Calculated properties

| crystal | space group | system | theory | remark | result |
|---|---|---|---|---|---|
| Mg2LaPd2 | I4/mmm | (100) surface, 6.2 Å film | optB88-vdW | - | E_vac − E_F 3.69 eV |
| cubic Ba₄Sb₆O₁₉ | I23, No. 197 | molybdenum substituting for antimony | HSE06 | - | (+/0) defect level above the top of the valence band 1.41 eV; (+/0) defect level below the bottom of the conduction band 1.37 eV |
| diamond-cubic Ge | Fd-3m | Ti on Ge's site | r²SCAN with HSE06 band edges | further charges may be stable | unpaired electron count at charge 0 0.00; unpaired electron count at charge -1 1 |
| monoclinic Ti₂Pt₂SnSi | Pm, No. 6 | vacancy on the silicon sublattice, Wyckoff site 1a, (x, y, z) = (0.25, 0, 0.24), atomic chemical potentials minimizing the defect formation energy | r²SCAN with HSE06 band edges | further charges may be stable | defect formation energy with E_F halfway between the VBM and CBM 3.04 eV |
| TlCaFeCl5 | C2/c | - | r²SCAN+U+rVV10 | - | mean Bader basin volume V_Bader of Tl 32.4 Å^3; mean Bader basin volume V_Bader of Ca 13.1 Å^3; mean Bader basin volume V_Bader of Fe 13.8 Å^3; mean Bader basin volume V_Bader of Cl 33.9 Å^3 |
| Cr₂O₃(0001)/hexagonal CuI(0001)B heterointerface, coincidence cell 2 | - | - | r²SCAN+rVV10 with HSE06 band edges | - | valence band step from CuI to Cr₂O₃ -1.26 eV; conduction band step from CuI to Cr₂O₃ 0.696 eV |
| rhombohedral Li₅NCl₂ | R3̄m, No. 166 | positive charge carriers (holes) | HSE06 + spin-orbit coupling | - | maximum power factor divided by relaxation time at room temperature 12 ×10¹⁰ W/(m K² s); maximum power factor divided by relaxation time at 600 K 23 ×10¹⁰ W/(m K² s); maximum power factor divided by relaxation time at 900 K 33 ×10¹⁰ W/(m K² s) |
| monoclinic C₂H₇ClN₄S | P2₁/c, No. 14 | - | r²SCAN+rVV10 shifted to the HSE06 gap | - | direct absorption edge (α = 1 μm⁻¹) 4.05 eV; calculated onset–gap separation (E_onset − E_gap) 0.09 eV; direct absorption edge (α = 10 μm⁻¹) 4.16 eV; direct absorption coefficient at 589 nm 0.00 per μm; ideal solar cell efficiency η (thickness L = 0.5 μm, direct absorption) 0.0 % |
| monoclinic GdPtF₇ | P2₁/c, No. 14 | - | r²SCAN | - | average Bader charge of Gd 2.41 e; average Bader charge of Pt 2.10 e; average Bader charge of F -0.64 e |
| trigonal CaMg₅P₄ | P3̄m1, No. 164 | - | r²SCAN | - | gravimetric heat capacity at constant volume (298 K) 0.778 J g⁻¹ K⁻¹ |
| monoclinic Ba₂MgCdZn₂Se₆ | C2/m, No. 12 | - | PET-OMat-S (machine-learned potential) | - | atomic volume 27.1 Å³/atom |
| Mg5MnSe6 | C2/m | - | r²SCAN | - | minimum Mg–Se interatomic distance 2.73 Å; minimum Mn–Se interatomic distance 2.73 Å |